DFT results

- Y2Ir4AlGe3 (P-4m2): r²SCAN (remark: metallic, and in good metals electrons carry most of the heat) bulk over shear modulus 4.03, longitudinal sound speed 4.52 km/s, transverse sound speed 1.95 km/s, mean sound speed 2.21 km/s, Debye temperature 252 K, minimum lattice thermal conductivity 0.69 W/(m K)
- Sr2Cu2ZrSe5 (C2/m): r²SCAN bulk over shear modulus 1.91, longitudinal sound speed 3.99 km/s, transverse sound speed 2.21 km/s, mean sound speed 2.47 km/s, Debye temperature 256 K, minimum lattice thermal conductivity 0.57 W/(m K)
- Mg5PdIn4 (P4/mmm): r²SCAN (remark: metallic, and in good metals electrons carry most of the heat) bulk over shear modulus 3.04, longitudinal sound speed 3.77 km/s, transverse sound speed 1.81 km/s, mean sound speed 2.03 km/s, Debye temperature 218 K, minimum lattice thermal conductivity 0.54 W/(m K)
- BaCa2Bi2 (#164): r2SCAN+rVV10 bulk over shear modulus 1.73, longitudinal sound speed 3.19 km/s, transverse sound speed 1.82 km/s, mean sound speed 2.03 km/s, Debye temperature 176 K, minimum lattice thermal conductivity 0.32 W/(m K)
- MoPt5 (#65): r²SCAN (remark: metallic, and in good metals electrons carry most of the heat) bulk over shear modulus 2.91, longitudinal sound speed 4.51 km/s, transverse sound speed 2.19 km/s, mean sound speed 2.46 km/s, Debye temperature 295 K, minimum lattice thermal conductivity 0.80 W/(m K)
- Ho5Co2Bi (#140): r²SCAN (remark: metallic, and in good metals electrons carry most of the heat) bulk over shear modulus 2.49, longitudinal sound speed 2.98 km/s, transverse sound speed 1.53 km/s, mean sound speed 1.71 km/s, Debye temperature 176 K, minimum lattice thermal conductivity 0.40 W/(m K)
- Sc2RhGa8 (#123): r²SCAN (remark: metallic, and in good metals electrons carry most of the heat) bulk over shear modulus 2.02, longitudinal sound speed 4.83 km/s, transverse sound speed 2.64 km/s, mean sound speed 2.94 km/s, Debye temperature 342 K, minimum lattice thermal conductivity 0.86 W/(m K)
- chalcopyrite CuGaSe2 (#122): r²SCAN bulk over shear modulus 2.16, longitudinal sound speed 4.51 km/s, transverse sound speed 2.41 km/s, mean sound speed 2.69 km/s, Debye temperature 287 K, minimum lattice thermal conductivity 0.67 W/(m K); vs experiment: Debye temperature = 275 K (chalcopyrite)
- WCoP8 (P-31c): r²SCAN (remark: metallic, and in good metals electrons carry most of the heat) bulk over shear modulus 1.25, longitudinal sound speed 7.66 km/s, transverse sound speed 4.77 km/s, mean sound speed 5.25 km/s, Debye temperature 642 K, minimum lattice thermal conductivity 1.6 W/(m K)
- Ca2IrPdN (#123): r²SCAN (remark: metallic, and in good metals electrons carry most of the heat) bulk over shear modulus 2.30, longitudinal sound speed 4.58 km/s, transverse sound speed 2.41 km/s, mean sound speed 2.69 km/s, Debye temperature 302 K, minimum lattice thermal conductivity 0.74 W/(m K)
- LaCuAl4Ge2 (#166): r²SCAN (remark: metallic, and in good metals electrons carry most of the heat) bulk over shear modulus 1.47, longitudinal sound speed 5.87 km/s, transverse sound speed 3.50 km/s, mean sound speed 3.88 km/s, Debye temperature 427 K, minimum lattice thermal conductivity 0.98 W/(m K)
- MgZn2-type W2Ni3Si: r²SCAN (remark: metallic, and in good metals electrons carry most of the heat) bulk over shear modulus 1.80, longitudinal sound speed 6.17 km/s, transverse sound speed 3.49 km/s, mean sound speed 3.88 km/s, Debye temperature 504 K, minimum lattice thermal conductivity 1.4 W/(m K)
- Ti2V3W2 (#166): r²SCAN (remark: metallic, and in good metals electrons carry most of the heat) bulk over shear modulus 2.44, longitudinal sound speed 5.32 km/s, transverse sound speed 2.74 km/s, mean sound speed 3.07 km/s, Debye temperature 369 K, minimum lattice thermal conductivity 0.98 W/(m K)
- La2Mo2Ge2C (#12): r²SCAN (remark: metallic, and in good metals electrons carry most of the heat) bulk over shear modulus 1.90, longitudinal sound speed 5.01 km/s, transverse sound speed 2.79 km/s, mean sound speed 3.10 km/s, Debye temperature 340 K, minimum lattice thermal conductivity 0.80 W/(m K)
- AuScSnSeS2 (#63): r²SCAN bulk over shear modulus 2.16, longitudinal sound speed 3.71 km/s, transverse sound speed 1.99 km/s, mean sound speed 2.22 km/s, Debye temperature 231 K, minimum lattice thermal conductivity 0.52 W/(m K)
- Cu2MnSnSeS3 (#8): r²SCAN bulk over shear modulus 2.81, longitudinal sound speed 4.67 km/s, transverse sound speed 2.29 km/s, mean sound speed 2.58 km/s, Debye temperature 277 K, minimum lattice thermal conductivity 0.67 W/(m K)